Computed values

Formula  System  Functional  Molecular-field Néel point (fit to ordered spin states) [K]  Paramagnetic Curie temperature θ$_p$ by total-energy mapping of magnetic orders [K]  Magnon band width W$_{mag}$ (fit to spin configurations) [meV]  Spin-wave speed c from a spin model fitted to the energies of magnetic orderings [km/s]
6H-strontium manganite  transition: Néel  r2SCAN+U fit to orders  231  -310  54  7.9